{"compound": "Fe3OF5", "space_group": "P21", "method": "r2SCAN+U", "theoretical direct gap E_g^dir [eV]": 1.33}
{"compound": "monoclinic TiSe2O6", "space_group": "P2_1/c", "method": "DFT (r2SCAN)", "theoretical direct gap E_g^dir [eV]": 2.96}
{"compound": "monoclinic PuCrHgO6", "space_group": "P2_1/c", "method": "hybrid DFT (HSE06)", "theoretical direct gap E_g^dir [eV]": 2.59}
{"compound": "monoclinic SnScCuSe3", "space_group": "P2_1/m", "method": "hybrid DFT (HSE06)", "theoretical direct gap E_g^dir [eV]": 1.86, "bandgap calculated with spin–orbit coupling (SOC) [eV]": 1.33, "theoretical min. direct gap (incl. SOC) [eV]": 1.79}
{"compound": "orthorhombic Pt2PdCaO6", "space_group": "Cmmm", "method": "GW (G0W0@r2SCAN)", "theoretical direct gap E_g^dir [eV]": 1.46, "Z(VBM)": 0.72, "QP weight at the CBM": 0.73, "bandgap calculated with spin–orbit coupling (SOC) [eV]": 1.47, "theoretical min. direct gap (incl. SOC) [eV]": 1.47}
{"compound": "NaCdAsO4", "space_group": "Pnma", "method": "DFT (r2SCAN)", "theoretical direct gap E_g^dir [eV]": 2.92}
{"compound": "monoclinic Zn3CdAs2I2", "space_group": "C2", "method": "hybrid DFT (HSE06)", "theoretical direct gap E_g^dir [eV]": 1.92, "mass per unit volume [g/cm3]": 5.01, "signed distance to the hull of all other phases (positive above) [meV per atom]": 7}
{"compound": "monoclinic Bi2Te2Se", "space_group": "P2_1/m", "method": "hybrid DFT (HSE06)", "theoretical direct gap E_g^dir [eV]": 1.02, "bandgap calculated with spin–orbit coupling (SOC) [eV]": 0.16, "theoretical min. direct gap (incl. SOC) [eV]": 0.37, "experimental value": "Bi2Te2Se (R-3m): band gap = 0.29 eV (maximum of Bi2Te3-Bi2Se3 alloy series, near this composition), band gap = 0.3 eV (n-type)"}
{"compound": "monoclinic Sn3Se2S2", "space_group": "C2/m", "method": "hybrid DFT (HSE06)", "theoretical direct gap E_g^dir [eV]": 1.35, "bandgap calculated with spin–orbit coupling (SOC) [eV]": 0.93, "theoretical min. direct gap (incl. SOC) [eV]": 1.33}
{"compound": "BaMgO2", "space_group": "P4/nmm", "method": "hybrid DFT (HSE06)", "theoretical direct gap E_g^dir [eV]": 4.35, "bandgap calculated with spin–orbit coupling (SOC) [eV]": 4.19}
{"compound": "trigonal NpKRbF6", "space_group": "P-31c", "method": "hybrid DFT (HSE06)", "theoretical direct gap E_g^dir [eV]": 4.19}
{"compound": "triclinic CuBiLiO3", "space_group": "P-1", "method": "hybrid DFT (HSE06)", "theoretical direct gap E_g^dir [eV]": 3.46, "bandgap calculated with spin–orbit coupling (SOC) [eV]": 2.86}
{"compound": "Cs2HfF6", "space_group": "P-3m1", "method": "r2SCAN0", "theoretical direct gap E_g^dir [eV]": 10.88, "mass per unit volume [g/cm3]": 5.29, "signed distance to the hull of all other phases (positive above) [meV per atom]": -37}
{"compound": "Ca2HgTe4O10Cl2", "space_group": "P-1", "method": "DFT (r2SCAN)", "theoretical direct gap E_g^dir [eV]": 3.49, "bandgap calculated with spin–orbit coupling (SOC) [eV]": 3.42}
{"compound": "triclinic PdTeBr2", "space_group": "P-1", "method": "HSE06+D3", "theoretical direct gap E_g^dir [eV]": 1.75, "mass per unit volume [g/cm3]": 6.23, "signed distance to the hull of all other phases (positive above) [meV per atom]": 5}
{"compound": "orthorhombic Be2NaBC2", "space_group": "Pnma", "method": "hybrid DFT (HSE06)", "theoretical direct gap E_g^dir [eV]": 2.35}